hexagonal AlCaAsO (space group P63mc) by DFT (r2SCAN) → band-gap shift per unit pressure -2.1 meV/GPa, computed volumetric deformation potential of the energy gap 0.16 eV, computed derivative of the smallest direct gap with respect to ln V -4.49 eV, B 73.6 GPa
TeSe2 (space group C2), -1.5% biaxial strain in the (010) plane by rev-vdW-DF2 → energy relative to the unstrained structure 2.700 meV atom⁻¹, mean in-plane stress σ∥ (positive = tensile) -1.045 GPa
monoclinic Al4Ga5InP6Sb4 (space group C2) by SevenNet-0+D3(BJ) (machine-learned potential) → shear modulus (VRH average) 22.67 GPa, VRH Young's modulus 61.08 GPa, highest zone-center phonon frequency of the computed cell 384.2 cm^-1, energy relative to the composition-weighted average of In3Al2P3Sb2 and Ga3Al2P3Sb2 in their Imm2 forms 2.170 meV atom⁻¹, Hill-averaged Poisson ratio 0.347, HV (empirical estimate) 3.424 GPa
orthorhombic IrZrSc2 (space group Cmcm) by DFT (r2SCAN) → G 27.8 GPa, elastic modulus 75.1 GPa, transverse contraction ratio 0.35, ρ 7.30 g/cc, B 83.5 GPa, universal anisotropic index 1.7
zinc-blende ZnTe(110)/monoclinic AlNbO4(110) heterojunction by r2SCAN+rVV10 with HSE06 band edges → valence band offset Ev(film) − Ev(substrate) 3.27 eV, conduction band offset Ec(film) − Ec(substrate) 0.188 eV
tetragonal Sn4Ni3MgLa2 (space group P-4m2) by DFT (r2SCAN) → bare plasma frequency ωpl 4.08 eV, √⟨v_F²⟩ 5.46 ×10⁵ m/s, ρ·λ 16.6 ×10⁻¹⁶ Ω m², minimum plasma frequency 3.11 eV, maximum plasma frequency 4.49 eV, ρλ product along the best axis 13.7 ×10⁻¹⁶ Ω m²
orthorhombic YSi3N5 (space group P212121), antisite N on the Si sublattice (N_Si), site 4a at 0.03 0.66 0.84 by r2SCAN with HSE06 band edges (remark: further charges may be stable) → number of unpaired spins in charge state +1 0.00, number of unpaired spins in charge state 0 1, number of unpaired spins in charge state -1 0.00
wurtzite AlP (space group P63mc), valence-band holes by r2SCAN+SOC → maximum PF/τ at room temperature 9.2 ×10¹⁰ W/(m K² s), maximum PF/τ at 600 K 31 ×10¹⁰ W/(m K² s), maximum PF/τ at 900 K 58 ×10¹⁰ W/(m K² s)
trigonal CeRb2As2O6 (space group P-3m1) by DFT (r2SCAN) → DOS effective mass md* of the conduction band 48 m0, CB effective density of states at room temperature 8.3e+21 cm^-3, ΔE to next CB 0.18 eV, mh* 2.6 m0, hole density-of-states effective mass 6.3 m0, effective density of states at the valence band edge at room temperature 4e+20 cm^-3
YIr4Ge6 (space group I-42m) by DFT (r2SCAN) → electronic DOS at the Fermi energy 0.21 per eV per atom
tetragonal Au3BaSi (space group I4mm) by DFT (r2SCAN) → ΔEf -0.58 eV atom⁻¹
ScPt2Zn (space group P4/mmm) by rMS-RPBEl → ΔEf -0.95 eV atom⁻¹